Calculated properties

## arsenopyrite-type FeSbS
r2SCAN results
total magnetic moment: 0.00 μB per formula unit

## Os2Re2W (R-3m)
r2SCAN results
total magnetic moment: 0.00 μB/formula unit

## AuGe7V16O48 (P1)
HSE06 results
remark: the magnetic order is undecided
total spin moment per formula unit: 1.00 μB

## BaMoS3 (P63/mmc)
LDA results
remark: another spin order may be lower
total magnetic moment: 1.21 μB/formula unit